| Crystal | Symmetry | System | Theory | Sommerfeld coefficient [mJ/(mol K²)] |
|---|---|---|---|---|
| Zr₂Co₂Sn | - | (100) slab, slab thickness of about 11 Å, indexed in the ordered cell, Co atoms nearest the surface replaced with Ir | PBEsol+DMFT | 8.350 |
| Ti3RhZn2 | P4mm | (110) surface, 4.4 Å film | PBEsol+DMFT | 17.766 |
| LaRhBN | No. 129 | (001) facet, film 14.9 angstroms in thickness | PBEsol+DMFT | 2.252 |
| Co₃AuN | No. 221 | - | PBEsol+DMFT | 86.05 |
| TiTaAl2 | Cmmm | - | PBEsol+DMFT | 7.552 |
| Ta2Cr2AlC3 | P63/mmc | - | PBEsol+DMFT | 19.112 |
| YSc₂Rh₃Ni₆ | No. 12 | - | PBEsol+DMFT | 77.63 |
| Hf₄TiMo | No. 38 | at 4 gigapascals | PBEsol+DMFT | 17.826 |
| VWSb₄ | No. 8 | - | PBEsol+DMFT | 10.920 |
| CaTiZnGa | F-43m | on the lattice of CaScZnGa | PBEsol+DMFT | 24.428 |
| CoAg₂Cu₂ | No. 139 | -1% biaxial strain parallel to (001) | PBEsol+DMFT | 67.35 |
| Hf₂Mn₃Fe | No. 166 | +2.25% biaxial strain parallel to (10-10) | PBEsol+DMFT | 52.200 |